First-principles data

Q: What does r²SCAN give for Ag2 Fe16 Ga5 Te4 [P4/mmm]?
A: The unit cell volume is 427.7 Å³ and the number of atoms in the cell is 27.

Q: What does GFN1-xTB (tight binding) give for zinc-blende SiGe [F-43m]?
A: The unit cell volume (8 atoms) is 185.2 Å³ and the volume per atom is 23.15 Å³.

Task: estimate the r²SCAN result for Fe1 O6 Pb1 Te1 [P312].
Answer: unit cell volume 120.8 Å³, number of atoms in the cell 9 and volume per atom 13.42 Å³

Q: What does r2SCAN+U give for LiLa2MoO6 [P21/c]?
A: The unit cell volume is 252.4 Å³ and the number of atoms in the cell is 20.